With VASP (PBE), we obtain for C in 700 nm of Ga19In17N36, doped to 1e17 cm⁻³ an energy of the defect level above the VB edge of 0.4208 eV and a ηPV of 20.3 %. Calculations on C in 10 nm of Ga20In16N36 with VASP (HSE06 on PBE+U geometries) yield an energy of the defect level above the VB edge of 0.9187 eV, an electron-capture barrier energy of 0.160 eV, a log₁₀ of the Shockley-Read-Hall (SRH) carrier lifetime of -8.31 s and an internal quantum efficiency at 1000 A/cm² of 30.6 %. With VASP (PBE+U), we obtain for Li–O in AlN an energy of the defect level above the VB edge of 1.341 eV, a barrier to non-radiative hole capture of 0.220 eV and a DLTS signal peak temperature Tp of 578 K. With VASP (PBE+U), we obtain for Ca incorporated into Al6Ga30N36 an energy of the defect level above the VB edge of 0.7997 eV, a DLTS signal peak temperature Tp of 349 K, a photoluminescence energy of 2.32 eV and a radiative electron capture coefficient of 0.165 10⁻¹³ cm³/s. Calculations on the Ca defect in 1e17 cm⁻³ doped Ga18In18N36 of thickness 250 nm with VASP (PBE+U) yield an energy of the defect level above the VB edge of 0.5029 eV, a Voc of 1.31 V and a ηPV of 11.2 %. With VASP (HSE06 on PBE+U geometries), we obtain for Ca in 250 nm of Ga17In19N36, doped to 1e17 cm⁻³ an energy of the defect level above the VB edge of 0.5157 eV, a log₁₀ of the Shockley-Read-Hall (SRH) carrier lifetime of -8.41 s and a Voc of 1.09 V. With HSE06 with charge correction, and PBE+U band edges corrected to HSE06, we obtain for the Sr–O complex in Ga32In4N36 an energy of the defect level above the VB edge of 0.5499 eV and a photoluminescence energy of 1.79 eV. With VASP (PBE+U), we obtain for Mg incorporated into Al14Ga18In4N36 an energy of the defect level above the VB edge of 0.3122 eV, a base-10 logarithm of the hole capture coefficient of -5.14 cm³/s, a photoluminescence energy of 2.64 eV and a radiative electron capture coefficient of 0.444 10⁻¹³ cm³/s. With HSE06 with charge correction, and PBE+U band edges corrected to HSE06, we obtain for the C–Si complex in Al18Ga18N36 an energy of the defect level above the VB edge of 0.6360 eV. With HSE06 with charge correction, band edges from PBE+U corrected to HSE06, we obtain for the Hg impurity in 1000-nm-thick Ga16In20N36 with a doping density of 1 × 10¹⁸ cm⁻³ an energy of the defect level above the VB edge of 0.7062 eV. With HSE06 with charge correction, and PBE+U band edges corrected to HSE06, we obtain for C incorporated into Al1Ga35N36 an energy of the defect level above the VB edge of 0.9762 eV. Calculations on Ca incorporated into Al4Ga26In6N36 with HSE06 with charge correction, and PBE+U band edges corrected to HSE06 yield an energy of the defect level above the VB edge of 0.6154 eV and a photoluminescence energy of 1.61 eV. With VASP (PBE+U), we obtain for Cd incorporated into AlN an energy of the defect level above the VB edge of 1.086 eV, a barrier to non-radiative hole capture of 0.351 eV and a DLTS signal peak temperature Tp of 547 K. Calculations on the Ba–O complex in 30-nm-thick Al1Ga17In18N36 with VASP (PBE+U) yield an energy of the defect level above the VB edge of 0.6305 eV and an electron-capture barrier energy of 0.257 eV. With VASP (PBE+U), we obtain for Ca in Al18Ga18N36 an energy of the defect level above the VB edge of 1.005 eV, a barrier to non-radiative hole capture of 0.128 eV, a base-10 logarithm of the hole capture coefficient of -6.78 cm³/s and a DLTS signal peak temperature Tp of 457 K. Calculations on Ba in 20 nm of Ga23In13N36 with VASP (PBE+U) yield an energy of the defect level above the VB edge of 0.9486 eV, an electron-capture barrier energy of 0.202 eV and a log₁₀ of the Shockley-Read-Hall (SRH) carrier lifetime of -7.54 s.